With r²SCANh, we obtain for alpha-MnS in Fm$\bar{3}$m a cell volume (8 atoms) of 140.1 Å³.
With PET-OMAD-S (machine-learned potential), we obtain for HfZr$_{2}$C$_{2}$N in P3m1 a cell volume V of 73.62 Å³, a number of formula units Z of 1 and a volume per atom of 12.27 Å³.
Calculations on AgGaSnSiP$_{4}$ in P$\bar{4}$2c with r²SCAN yield a volume of the conventional unit cell (Z = 2) of 342.1 Å³.
Calculations on TiAlCo$_{2}$ in P4/mmm with r²SCAN yield a unit cell volume (4 atoms) of 49.05 Å³ and a volume per atom of 12.26 Å³.
With PET-OMat-S (machine-learned potential), we obtain for ordered Sc$_{0.5}$In$_{0.5}$N in R3m a unit cell volume (hexagonal axes) of 184.3 Å³, a number of atoms in the cell of 12 and a volume per atom of 15.36 Å³.
With PET-OMAD-S (machine-learned potential), we obtain for RuCuAl4 in P4/mmm a unit-cell volume (6 atoms) of 96.86 Å³.
Calculations on NaInO2 in R-3m with r²SCAN+rVV10 yield a cell volume (hexagonal axes, Z = 3) of 146.3 Å³ and a volume per atom of 12.19 Å³.
Calculations on AgBe2InTe4 in I-4 with r²SCAN+rVV10 yield a conventional cell volume (Z = 2) of 435.8 Å³ and a volume per atom of 27.24 Å³.